Crystal; Space group; Theory; Result
Ca2LaBi5; I4/mmm; r²SCAN+rVV10; ρλ figure of merit along the worst transport axis 23.0 ×10⁻¹⁶ Ω m²
tetragonal Ir3InAl2; P4/mmm, no. 123; r2SCAN; ρλ figure of merit along the worst transport axis 16.1 ×10⁻¹⁶ Ω m²
Ba3YHf2O9; P-3m1; r2SCAN; "ρλ figure of merit along the worst transport axis 58.6 ×10⁻¹⁶ Ω m²; transport spin polarisation -100 %"
monoclinic Ti4Nb2In; C2/m, no. 12; r2SCAN; "ρλ figure of merit along the worst transport axis 30.4 ×10⁻¹⁶ Ω m²; transport spin polarisation -1 %"
orthorhombic Y2CoPt; Pmc2_1, no. 26; r2SCAN; ρλ figure of merit along the worst transport axis 67.1 ×10⁻¹⁶ Ω m²
tetragonal BaMg2ZnGe; I4mm, no. 107; r2SCAN; ρλ figure of merit along the worst transport axis 27.2 ×10⁻¹⁶ Ω m²
tetragonal Ti5NiIr4; P4/mmm, no. 123; r2SCAN; ρλ figure of merit along the worst transport axis 9.76 ×10⁻¹⁶ Ω m²
orthorhombic CaPtGa2; Cmcm, no. 63; r2SCAN; ρλ figure of merit along the worst transport axis 18.5 ×10⁻¹⁶ Ω m²
tetragonal ordered YIn0.25Al0.75; P4/mmm, no. 123; r2SCAN; ρλ figure of merit along the worst transport axis 52.1 ×10⁻¹⁶ Ω m²
monoclinic SrPd9Pt3; C2/m, no. 12; r2SCAN; ρλ figure of merit along the worst transport axis 16.4 ×10⁻¹⁶ Ω m²
orthorhombic Y2Mn3Al9; Cmcm, no. 63; r2SCAN; "ρλ figure of merit along the worst transport axis 58.3 ×10⁻¹⁶ Ω m²; transport spin polarisation -5 %"
tetragonal Sr5Au2Sn; I4/mcm, no. 140; r2SCAN; "ρλ figure of merit along the worst transport axis 45.0 ×10⁻¹⁶ Ω m²; transport spin polarisation -6 %"
LaY6Sc; P4/mmm; r2SCAN; ρλ figure of merit along the worst transport axis 154 ×10⁻¹⁶ Ω m²
tetragonal Mg2Ga8Al; P4/mmm, no. 123; r2SCAN; ρλ figure of merit along the worst transport axis 10.6 ×10⁻¹⁶ Ω m²
tetragonal SrCu2AlSe4; I-42m, no. 121; r2SCAN; ρλ figure of merit along the worst transport axis 54.5 ×10⁻¹⁶ Ω m²
HoRh6Ge4; P-6m2; r2SCAN; ρλ figure of merit along the worst transport axis 24.7 ×10⁻¹⁶ Ω m²
Sc6PTe3S2; C2/m; r2SCAN; ρλ figure of merit along the worst transport axis 78.1 ×10⁻¹⁶ Ω m²
tetragonal Sc2Bi; I4/mmm, no. 139; r2SCAN; "ρλ figure of merit along the worst transport axis 28.8 ×10⁻¹⁶ Ω m²; transport spin polarisation 24 %"
tetragonal HfNb2Ga2; P4/mbm, no. 127; r2SCAN; ρλ figure of merit along the worst transport axis 22.2 ×10⁻¹⁶ Ω m²
orthorhombic Sr2Ni3P3; Immm, no. 71; r2SCAN; ρλ figure of merit along the worst transport axis 48.2 ×10⁻¹⁶ Ω m²
Sc3InB4; Pmmm; r2SCAN; ρλ figure of merit along the worst transport axis 21.9 ×10⁻¹⁶ Ω m²
tetragonal TiCuAl2; P4/mmm, no. 123; r2SCAN; ρλ figure of merit along the worst transport axis 16.8 ×10⁻¹⁶ Ω m²
monoclinic Pd2Cu2Zn3; C2/m, no. 12; r2SCAN; ρλ figure of merit along the worst transport axis 11.3 ×10⁻¹⁶ Ω m²
monoclinic Bi4SbS7; Cm, no. 8; r²SCAN+rVV10; ρλ figure of merit along the worst transport axis 116 ×10⁻¹⁶ Ω m²
monoclinic Ta5Nb4Al; C2/m, no. 12; r2SCAN; ρλ figure of merit along the worst transport axis 18.1 ×10⁻¹⁶ Ω m²
Ta6NbW2; C2/m; r2SCAN; ρλ figure of merit along the worst transport axis 10.9 ×10⁻¹⁶ Ω m²
orthorhombic Nd3Ru2Ge2; Pbcm, no. 57; r2SCAN; ρλ figure of merit along the worst transport axis 82.3 ×10⁻¹⁶ Ω m²
orthorhombic Sr3Mg3Zn8; Immm, no. 71; r2SCAN; ρλ figure of merit along the worst transport axis 23.3 ×10⁻¹⁶ Ω m²
tetragonal Ni6SnSb; P4/mmm, no. 123; r2SCAN; ρλ figure of merit along the worst transport axis 21.4 ×10⁻¹⁶ Ω m²
tetragonal BiMnPtO6; P4_2nm, no. 102; r2SCAN; ρλ figure of merit along the worst transport axis 165 ×10⁻¹⁶ Ω m²
tetragonal HfNi4B4; P4_2/nmc, no. 137; r2SCAN; ρλ figure of merit along the worst transport axis 13.4 ×10⁻¹⁶ Ω m²
hexagonal Sc2Ir12Si7; P-6, no. 174; r2SCAN; ρλ figure of merit along the worst transport axis 67.6 ×10⁻¹⁶ Ω m²